Calculated properties

Cu4La3Ge2 [C2/m]
functional: r2SCAN meta-GGA
energy above hull: 37 meV/atom
cohesive energy: 4.43 eV/atom
states at Fermi level: 0.33 per eV per atom
unenhanced Sommerfeld coefficient: 6.93 mJ/(mol K²)
density: 6.95 g/cm³

Pt7HfCa2P3 [I-4m2]
functional: r2SCAN meta-GGA
energy above hull: 0.0 meV/atom
cohesive energy: 5.78 eV/atom
states at Fermi level: 0.32 per eV per atom
unenhanced Sommerfeld coefficient: 9.8 mJ/(mol K²)
density: 12.76 g/cm³
formation energy with spin-orbit coupling: -1.099 eV/atom

Pt4Sc3Y2 [P21/c]
functional: r2SCAN meta-GGA
energy above hull: 0.0 meV/atom
cohesive energy: 6.05 eV/atom
states at Fermi level: 0.67 per eV per atom
unenhanced Sommerfeld coefficient: 14.22 mJ/(mol K²)
density: 9.78 g/cm³
formation energy with spin-orbit coupling: -1.249 eV/atom

Rh6CaSi4 [P-6m2]
functional: r2SCAN meta-GGA
energy above hull: 0.0 meV/atom
cohesive energy: 5.81 eV/atom
states at Fermi level: 0.32 per eV per atom
unenhanced Sommerfeld coefficient: 8.2 mJ/(mol K²)
density: 8.08 g/cm³

InAu7Ba2 [P-4m2]
functional: r2SCAN meta-GGA
energy above hull: 36 meV/atom
cohesive energy: 3.59 eV/atom
states at Fermi level: 0.39 per eV per atom
unenhanced Sommerfeld coefficient: 9.2 mJ/(mol K²)
density: 11.85 g/cm³
formation energy with spin-orbit coupling: -0.545 eV/atom

BaAu4In3 [P4/mmm]
functional: r2SCAN meta-GGA
energy above hull: 97 meV/atom
cohesive energy: 3.30 eV/atom
states at Fermi level: 0.36 per eV per atom
unenhanced Sommerfeld coefficient: 6.80 mJ/(mol K²)
density: 10.39 g/cm³
formation energy with spin-orbit coupling: -0.423 eV/atom

CsPdPu2S4 [Cmcm]
functional: r2SCAN meta-GGA
energy above hull: 29 meV/atom
cohesive energy: 4.58 eV/atom
states at Fermi level: 0.55 per eV per atom
unenhanced Sommerfeld coefficient: 10.32 mJ/(mol K²)
density: 6.95 g/cm³
formation energy with spin-orbit coupling: -1.681 eV/atom

Cu9Mn3Gd2P7 [P-6]
functional: r2SCAN meta-GGA
energy above hull: 0.0 meV/atom
cohesive energy: 4.21 eV/atom
states at Fermi level: 0.08 per eV per atom
unenhanced Sommerfeld coefficient: 4.2 mJ/(mol K²)
density: 7.05 g/cm³

Ga3Co4Zr [R-3m]
functional: r2SCAN meta-GGA
energy above hull: 48 meV/atom
cohesive energy: 4.41 eV/atom
states at Fermi level: 0.27 per eV per atom
unenhanced Sommerfeld coefficient: 5.20 mJ/(mol K²)
density: 8.67 g/cm³

Au2Sr5Si2 [Cmce]
functional: r2SCAN meta-GGA
energy above hull: 57 meV/atom
cohesive energy: 3.38 eV/atom
states at Fermi level: 0.69 per eV per atom
unenhanced Sommerfeld coefficient: 14.67 mJ/(mol K²)
density: 5.33 g/cm³
formation energy with spin-orbit coupling: -0.583 eV/atom

Ti2VGaC [P4/mmm]
functional: r2SCAN meta-GGA
energy above hull: 70 meV/atom
cohesive energy: 5.53 eV/atom
states at Fermi level: 0.26 per eV per atom
unenhanced Sommerfeld coefficient: 3.10 mJ/(mol K²)
density: 5.52 g/cm³

KFrPo4 [P4/mmm]
functional: r²SCAN+rVV10
energy above hull: 46 meV/atom
states at Fermi level: 0.32 per eV per atom
unenhanced Sommerfeld coefficient: 4.56 mJ/(mol K²)
density: 6.78 g/cm³
formation energy with spin-orbit coupling: -0.567 eV/atom